Calculated properties

YAlTa2O8 (P2, monoclinic) by SevenNet-0 (machine-learned potential) (remark: without LO-TO splitting) → highest Γ-point phonon frequency 796 cm-1
Y4CoGa12 (Im-3m), interstitial H by r2SCAN → binding energy (BE) of one additional H atom -0.30 eV, relaxation volume Ω_rel of an interstitial hydrogen atom 2.8 Å^3, Δμ_tot of the cell upon incorporation of a single H atom 0.00 μ_B
NaTb2Mg2Zr4B10 (P-3m1, trigonal) by r²SCAN+rVV10 → density ρ 5.44 g cm⁻³, formation energy with respect to competing phases 35 meV atom⁻¹, density of states at the Fermi energy 0.24 per eV per atom
CrRh6Ga (P4/mmm, tetragonal) by r2SCAN → single-crystal elastic constant C11 351 GPa, single-crystal elastic constant C12 182 GPa, single-crystal elastic constant C13 187 GPa, single-crystal elastic constant C33 333 GPa, single-crystal elastic constant C44 152 GPa, single-crystal elastic constant C66 158 GPa
YAP (YAlO3), point defect Pb_Y, 1 in 8 by optB88-vdW (remark: doubtful: it includes the strain energy of another functional's geometry) → energy of substitution 7.69 eV
Sc2PdAl3 (R-3m, rhombohedral) by HSE12s → computed E_g 0.00 eV
V4InGeN2 (P-6m2, hexagonal) by HISS → density of states N(E) averaged over approximately E_F ± 0.2 eV 0.421 states/eV per atom
wurtz-stannite Cu2MgSiS4, at 300 K by r2SCAN → phononic part of the thermal conductivity for heat flow along the crystallographic a axis 5.3 W m-1 K-1, lattice thermal conductivity along the b axis 4.1 W m-1 K-1, c-axis phonon thermal conductivity k_ph 4.8 W m-1 K-1
Hf2Ru3Ga (P4/mmm, tetragonal) by r2SCAN → spectral reflectance R(λ) at 450 nm 50 %, spectral reflectance R(λ) at 550 nm 48 %, spectral reflectance R(λ) at 633 nm 46 %, spectral reflectance R(λ) at 650 nm 46 %
Cu2CdSiSeS3 (Cm, monoclinic) by r²SCAN + SOC (remark: The undoped crystal's own electrons and holes change the coefficient by 10 μV/K or more up to 10¹⁸ per cm³ at 900 K, and the second set's often at heavier doping and lower temperature too. Those values hang on the gap, and on giving electrons and holes the same relaxation time. r2SCAN usually makes a gap too narrow. HSE06 gives these bands a gap of 2.08 eV) → intrinsic carrier density at 900 K 3.6e+16 per cm³
HfZrSnTe6 (P3m1, trigonal) by rVV10 → heat of formation -0.55 eV per atom
LaYMg4 (F-43m) by r2SCAN → average interband ε₂ between 800 and 2500 nm 47
OsTc2O8 (P-3m1, trigonal) by HSE06 → computed direct gap E_g^dir 0.57 eV, computed band gap including spin-orbit coupling 0.51 eV, computed minimum direct band gap with spin-orbit coupling 0.51 eV
Bi2InO4Cl (P4/mmm) by r2SCAN → in-plane electron effective mass m*_ab 0.24 m_e, electron effective mass m_e* along the c direction 0.44 m_e
RhGeP (Pmn21, orthorhombic) by r2SCAN → modulus of rigidity 94 GPa, Young's modulus 236 GPa
Sc4O (Cmce, orthorhombic) by r2SCAN → frequency of the highest phonon mode 377 cm-1, average phonon frequency 219 cm-1, Debye temperature from the mean lattice vibrational frequency 420 K, largest gap in the phonon spectrum 0 cm-1, ZPE 40.7 meV atom⁻¹, c_v at 298 K 0.575 J g⁻¹ K⁻¹